Simulation summary

CaIrZnAl (Amm2) was studied in r2SCAN meta-GGA, where its 5d orbital population per Ir atom (occupied states) equals 8.6, its E$_{F}$-referenced center of mass of the occupied Ir 5d partial DOS equals -2.62 eV, its 3d orbital population per Zn atom (occupied states) equals 10, its E$_{F}$-referenced center of mass of the occupied Zn 3d partial DOS equals -7.23 eV, its 3p orbital population per Al atom (occupied states) equals 2.5 and its E$_{F}$-referenced center of mass of the occupied Al 3p partial DOS equals -3.13 eV. the (110) TiRu$_{2}$Al surface (P4/mmm) (d$_{slab}$ = 4.3 Å) was studied in r2SCAN meta-GGA, where its average nearest-neighbour interatomic distance equals 2.526 Å, its slab thickness between the outermost nuclei equals 2.191 Å and its shortest interatomic distance d$_{min}$ equals 2.515 Å. Zr$_{4}$PS$_{5}$ (C2/m) was studied in r2SCAN meta-GGA, where its elastic modulus c$_{44}$ equals 58.1 GPa, its elastic modulus c$_{55}$ equals 30.1 GPa, its elastic modulus c$_{66}$ equals 45.4 GPa, its elastic modulus c$_{15}$ equals 4.2 GPa, its elastic modulus c$_{25}$ equals -12.2 GPa and its elastic modulus c$_{35}$ equals -13.6 GPa. Pd5GaP (P4/mmm) was studied in MACE-MPA-0 (machine-learned potential), where its G$_{Hill}$ equals 57.32 GPa, its isotropic Young's modulus in the Voigt–Reuss–Hill (VRH) scheme equals 152.8 GPa, its stiffness matrix element C11 equals 209.7 GPa, its stiffness matrix element C12 equals 134.6 GPa, its stiffness matrix element C13 equals 115.2 GPa and its stiffness matrix element C33 equals 218.5 GPa. Within r2SCAN meta-GGA, CaMgPt (Pnma) is found to have an unscreened intraband plasma energy of 4.33 eV, a minimum unscreened plasma energy over polarizations of 4.17 eV, a lowest plasmon energy of 9.04 eV, a −ε$_{1}$/ε$_{2}$ at 633 nm of 0.40, an absorptance averaged over the solar spectrum in the opaque limit of 38 % and a luminous transmittance T$_{lum}$ for a 10 nm thin film of 30 %. Within r2SCAN meta-GGA, CaScPdPt (F-43m) is found to have a Ca 3d PDOS at E$_{F}$ (states/eV/Ca atom) of 0.32, a Sc 3d PDOS at E$_{F}$ (states/eV/Sc atom) of 0.77, a Pd 4d PDOS at E$_{F}$ (states/eV/Pd atom) of 0.14 and a Pt 5d PDOS at E$_{F}$ (states/eV/Pt atom) of 0.21. Fm-3m AgBr(100) on Fm-3m NaBr(100), fit 2 was studied in r2SCAN+rVV10 with HSE06 band edges, where its VBM of AgBr relative to NaBr equals 1.73 eV and its CBM of AgBr relative to NaBr equals -1.66 eV. LaPdCuAl5 (Imm2) was studied in r2SCAN meta-GGA, where its bulk modulus B equals 99 GPa. Within r2SCAN with HSE06 band edges, the point defect Nd$_{Na}$ in Na$_{8}$GeAs$_{4}$ (Fd-3m) (16c site (0, 0, 0), most favorable growth conditions for this defect) (remark: further charges may be stable) is found to have a defect formation enthalpy with the Fermi energy at midgap of 0.35 eV. Within r2SCAN+rVV10, Pm-3m Fe4N(100) on Cmc21 Bi2GeO5(100) (remark: this method failed a lab check: work of separation) is found to have a W$_{sep}$ of 2.52 J/m^2. Ta$_{2}$Mn$_{3}$Al (Cmmm) was studied in PBEsol+DMFT, where its maximum dynamically screened moment of a d shell in the paramagnetic state equals 0.638 Bohr magnetons, its maximum short-time (τ = 0) d-shell moment equals 1.939 Bohr magnetons and its ratio of the quasiparticle effective mass to the band mass equals 1.610. Within MACE-MPA-0 (machine-learned potential), Ga4GeSb2Te (I-42m) is found to have a lowest zone-center optical phonon frequency (negative if imaginary) of 56.12 cm⁻¹. Within r2SCAN meta-GGA, TiTaVC$_{2}$ (C2) is found to have a DOS within ~0.4 eV of E$_{F}$ of 0.447 states/eV per atom, a highest zone-center phonon frequency of the computed cell of 812.4 cm⁻¹ and a mixing energy relative to TiTa$_{2}$C$_{2}$ and TiV$_{2}$C$_{2}$ in the Immm structure of 35.55 meV per atom. Within r2SCAN meta-GGA, MnRh (Cmmm) is found to have a real part of the dielectric constant at a wavelength of 633 nm of -1.7 and an imaginary part of the dielectric function at 633 nm of 35. CoCu5Ni2 (I4/mmm) was studied in LDA (VWN), where its DOS within ~0.2 eV of E$_{F}$ equals 1.107 states/eV per atom, its spin polarization near E$_{F}$ equals -50.65 % and its largest single-site spin moment (m$_{max}$) equals 1.355 Bohr magnetons. CaSn$_{2}$F$_{6}$ (P-1) was studied in r2SCAN+rVV10, where its Ca-site V$_{zz}$ equals 1.39 ×10²¹ V/m², its Ca quadrupolar asymmetry parameter η$_{Q}$ equals 0.26, its absolute value of the nuclear quadrupole coupling constant of calcium equals 1.37 MHz and its max. NQR freq. (Ca) equals 0.291 MHz. Within HSE06 hybrid DFT, Ba$_{2}$O (P4/nmm) is found to have a lowest zone-center optical phonon frequency (negative if imaginary) of 49.98 cm⁻¹. Within GGA-PBEsol, TiV$_{2}$RuN$_{2}$ (Imm2) is found to have a volume of 10.8 Å^3/atom. ScNiZnAl (F-43m) was studied in r2SCAN meta-GGA, where its electronic DOS at the Fermi energy equals 0.44 per eV per atom. C10H24CdCl2N4S2 (P-1) was studied in HSE06 hybrid DFT, where its calculated direct gap E$_{g}$^dir equals 5.01 eV and its calculated E$_{gap}$ with SO coupling equals 5.01 eV. Within GGA-PBEsol, Sc$_{3}$NbO (Pm-3m) is found to have a formation energy of -1.14 eV/atom. melt-quenched amorphous 20.1TiO$_{2}$-5.8Nb$_{2}$O$_{5}$-74.1TeO$_{2}$ (mol%) was studied in r2SCAN+rVV10 (remark: a learned potential made the glass), where its mass density equals 5.197 g cm⁻³, its Young modulus equals 54.367 GPa, its average cation coordination number equals 4.503, its mean nearest-neighbour bond distance equals 1.954 Å and its ΔE$_{f}$ equals -1.726 eV/atom. Sr$_{2}$Mg$_{2}$P$_{3}$ (C2/m) was studied in HSE06 hybrid DFT, where its calculated VBM–CBM gap equals 1.10 eV. Within GGA-PBEsol, CaScS2 (R-3m) (remark: without LO-TO splitting) is found to have a top zone-centre optical mode of 318 cm⁻¹. Within r2SCAN+rVV10, C11H18INO6 (P21) is found to have an energy above the ground-state hull of 214 meV per atom, a cohesive energy of 4.46 eV/atom, a ρ of 1.85 g cm⁻³ and a spin-orbit-corrected formation energy per atom of -0.403 eV/atom. Within r2SCAN meta-GGA, TlBSe3 (Cc) is found to have an electron effective mass of 0.41 m₀. Within r2SCAN+U and HSE06, BaFeF$_{5}$ (P2$_{1}$/c) is found to have an ε(0) of 8.2. Within HSE06 hybrid DFT, O as an interstitial at the interface of NiSi(100) on Si(111) (1.3×10¹⁴ per cm²) (remark: another sort of site lies lower; an idealized interface; the same calculation in r2SCAN failed its lab check) is found to have an n-type Schottky barrier Φ$_{Bn}$ of 0.46 eV and a Schottky barrier height for holes of 0.69 eV. ZnPtTeO$_{6}$ (P-31c) was studied in r2SCAN shifted to the HSE06 gap, where its refractive index in the long-wavelength limit equals 2.21, its optical dielectric constant equals 4.89, its index of refraction at 589 nm equals 2.28, its long-wavelength birefringence equals 0.212, its birefringence at 589 nm equals 0.236 and its ν$_{d}$ equals 24. MnFeB$_{3}$ (Cmcm) was studied in r2SCAN meta-GGA, where its Mn-site V$_{zz}$ equals 2.50 ×10²¹ V/m², its Mn quadrupolar asymmetry parameter η$_{Q}$ equals 0.08, its absolute value of the nuclear quadrupole coupling constant of manganese equals 20.0 MHz, its max. NQR freq. (Mn) equals 5.98 MHz, its Fe-site V$_{zz}$ equals -4.03 ×10²¹ V/m² and its Fe quadrupolar asymmetry parameter η$_{Q}$ equals 0.49. Within r2SCAN meta-GGA, Sr$_{7}$LaPt$_{2}$ (Cmmm) is found to have a ρ of 4.22 g cm⁻³, a ΔE vs. competing phases of 15 meV per atom, a cohesive energy of 3.27 eV/atom and a DOS at the Fermi level of 0.71 per eV per atom. Cd$_{2}$SSe (R3m) (ε$_{biax}$ = -1.5% in the (0001) plane) was studied in Stillinger-Weber (force field), where its ΔE vs. the undeformed cell equals 4.733 meV per atom and its mean in-plane stress (negative in compression) equals -1.967 GPa.